When ZrInZn2 [No. 123] is calculated with PBEsol, the volume of the unit cell is 70.68 Å³, the number of formula units Z is 1 and the volume per atom is 17.67 Å³.
When Zr7As4 [C2/m] is calculated with r2SCAN, the volume of the unit cell (44 atoms) is 880.0 Å³.
When LiYbCu2P2 [No. 164] is calculated with HSE06, the volume of the unit cell is 91.47 Å³ and the number of formula units Z is 1.
When RbAg2VS4 [No. 40] is calculated with r2SCAN+rVV10, the volume of the unit cell (Z = 4) is 812.2 Å³.
We ran r2SCAN on YPtIn [No. 62] and found that its volume of the unit cell is 261.5 Å³, its number of formula units Z is 4 and its volume per atom is 21.79 Å³.
When Ge2Si3C3Sn2 [R3m] is calculated with LDA, the volume of the unit cell (hexagonal axes) is 480.5 Å³, the number of formula units Z is 3 and the volume per atom is 16.02 Å³.
When SnPt4S3Se7 [No. 156] is calculated with r2SCAN+D3(BJ), the volume of the unit cell is 317.8 Å³ and the number of atoms in the cell is 15.
We ran r2SCAN on Ga3AlAsSb3 [Cm] and found that its volume of the unit cell is 437.9 Å³, its number of formula units Z is 2 and its volume per atom is 27.37 Å³.
We ran r2SCAN on AlTaO4 [No. 13] and found that its volume of the unit cell (12 atoms) is 120.5 Å³ and its volume per atom is 10.04 Å³.
When Pb4S3 [No. 166] is calculated with HSE06, the volume of the unit cell (hexagonal axes, 21 atoms) is 572.9 Å³.
We ran LDA on VRhCoPt [No. 47] and found that its volume of the unit cell is 49.83 Å³ and its number of atoms in the cell is 4.
When NaVWO6 [No. 147] is calculated with r2SCAN, the volume of the unit cell is 224.3 Å³, the number of formula units Z is 2 and the volume per atom is 12.46 Å³.
We ran HSE06 on TaZr4W5 [P4/mmm] and found that its volume of the unit cell (10 atoms) is 182.3 Å³.
We ran PET-MAD-S 1.6 (machine-learned potential) on Nb3AlC2 [No. 194] and found that its volume of the unit cell (Z = 2) is 162.3 Å³ and its volume per atom is 13.53 Å³.
When Te5S [No. 1] is calculated with PET-OMAD-S+D3(BJ) (machine-learned potential), the volume of the unit cell is 166.3 Å³ and the number of atoms in the cell is 6.
We ran r2SCAN+rVV10 on AgAlSeS [No. 33] and found that its volume of the unit cell (16 atoms) is 360.8 Å³.
We ran PET-OMAD-S (machine-learned potential) on BaCaPI [No. 25] and found that its volume of the unit cell (Z = 1) is 177.7 Å³.
We ran r2SCAN on Y4Pt2In5 [No. 10] and found that its volume of the unit cell (Z = 1) is 268.6 Å³.
When ScPt2Ag [P4/mmm] is calculated with PBEsol, the volume of the unit cell (Z = 1) is 63.70 Å³.
We ran r2SCAN on Gd12BiNb3O28 [No. 12] and found that its volume of the unit cell is 1216 Å³ and its number of atoms in the cell is 88.
We ran PBEsol on Cu3AsTe4 [No. 31] and found that its volume of the unit cell (16 atoms) is 412.5 Å³.
When Sn6Se2Te3S [No. 5] is calculated with rev-vdW-DF2, the volume of the unit cell is 745.4 Å³ and the number of formula units Z is 2.
We ran r2SCAN+rVV10 on BiSeBr [No. 62] and found that its volume of the unit cell (12 atoms) is 357.4 Å³.
When In2Ta2NbS6 [No. 155] is calculated with r2SCAN+rVV10, the volume of the unit cell (hexagonal axes, Z = 3) is 708.2 Å³.